1. tetragonal Sr4FeSnO8 [P4/mmm, No. 123]: r²SCAN+U calculated energy gap for the semiconducting spin direction 1.62 eV
2. orthorhombic CuNiRhO4 [Imma, No. 74]: r²SCAN+U calculated energy gap for the semiconducting spin direction 1.86 eV